CaPt3Sn2 [P6/mmm]
functional: r2SCAN
EFG Vzz (Sn): -16.6 ×10²¹ V/m²
quadrupole asymmetry parameter for tin: 0.00

Rb2PbAs2O7 [C2/c]
functional: r2SCAN
EFG Vzz (Rb): 2.58 ×10²¹ V/m²
quadrupole asymmetry parameter for rubidium: 0.97
magnitude of e²qQ/h at the Rb site: 8.33 MHz
max. NQR freq. (Rb): 4.78 MHz
EFG Vzz (Pb): 9.59 ×10²¹ V/m²
quadrupole asymmetry parameter for lead: 0.32

RaSrCaMoO6 [F-43m]
functional: r2SCAN
EFG Vzz (Ra): 0.00 ×10²¹ V/m²
EFG Vzz (Sr): 0.00 ×10²¹ V/m²
EFG Vzz (Ca): 0.00 ×10²¹ V/m²
EFG Vzz (Mo): 0.00 ×10²¹ V/m²
EFG Vzz (O): 0.90 ×10²¹ V/m²
quadrupole asymmetry parameter for oxygen: 0.42

KCaScCl6 [P-31c]
functional: r2SCAN+rVV10
EFG Vzz (K): -0.104 ×10²¹ V/m²
quadrupole asymmetry parameter for potassium: 0.00
magnitude of e²qQ/h at the K site: 0.152 MHz
max. NQR freq. (K): 0.076 MHz
EFG Vzz (Ca): 0.82 ×10²¹ V/m²
quadrupole asymmetry parameter for calcium: 0.00

LiV2B6 [P6/mmm]
functional: r2SCAN
EFG Vzz (Li): 0.02 ×10²¹ V/m²
EFG Vzz (V): 2.99 ×10²¹ V/m²
quadrupole asymmetry parameter for vanadium: 0.00
magnitude of e²qQ/h at the V site: 3.76 MHz
max. NQR freq. (V): 0.807 MHz
EFG Vzz (B): 0.82 ×10²¹ V/m²

In7IrVO8 [F-43m]
functional: r2SCAN
EFG Vzz (V): 8.62 ×10²¹ V/m²
quadrupole asymmetry parameter for vanadium: 0.01
magnitude of e²qQ/h at the V site: 10.8 MHz
max. NQR freq. (V): 2.32 MHz

BaCaMgSn2 [I-4m2]
functional: r2SCAN
EFG Vzz (Ba): 4.83 ×10²¹ V/m²
quadrupole asymmetry parameter for barium: 0.00
magnitude of e²qQ/h at the Ba site: 27.6 MHz
max. NQR freq. (Ba): 13.8 MHz
EFG Vzz (Ca): -1.12 ×10²¹ V/m²
quadrupole asymmetry parameter for calcium: 0.00

Hf3Pd2Zn [P4mm]
functional: r2SCAN
EFG Vzz (Zn): 0.16 ×10²¹ V/m²
quadrupole asymmetry parameter for zinc: 0.00
magnitude of e²qQ/h at the Zn site: 0.473 MHz
max. NQR freq. (Zn): 0.142 MHz